{"compound": "Sc4C2Sb", "space_group": "#63", "method": "r2SCAN meta-GGA", "energy above the convex hull [meV atom⁻¹]": 31, "cohesive energy [eV/atom]": 5.63, "Fermi-level density of states [per eV per atom]": 0.32, "Sommerfeld constant without mass enhancement [mJ/(mol K²)]": 5.25, "mass density [g/cm³]": 4.48, "formation energy per atom including spin-orbit coupling [eV/atom]": -0.786}
{"compound": "Zr4NiCu", "space_group": "#124", "method": "r2SCAN meta-GGA", "energy above the convex hull [meV atom⁻¹]": 6, "cohesive energy [eV/atom]": 5.43, "Fermi-level density of states [per eV per atom]": 0.91, "Sommerfeld constant without mass enhancement [mJ/(mol K²)]": 12.90, "mass density [g/cm³]": 7.22}
{"compound": "Ti2Al", "space_group": "P63/mmc", "method": "DFT (PBEsol)", "lowest zone-center optical phonon frequency (negative if imaginary) [cm⁻¹]": 125.0, "average linear thermal expansion coefficient at room temperature [10⁻⁶/K]": 8.829, "Grüneisen γ(300 K)": 1.347, "Cp (300 K) [J/(mol K)]": 70.08, "entropy S at T = 298.15 K [J/(mol K)]": 79.41}
{"compound": "ScIn", "space_group": "#123", "method": "r2SCAN meta-GGA", "energy above the convex hull [meV atom⁻¹]": 0.0, "cohesive energy [eV/atom]": 3.77, "Fermi-level density of states [per eV per atom]": 0.54, "Sommerfeld constant without mass enhancement [mJ/(mol K²)]": 2.54, "mass density [g/cm³]": 5.96}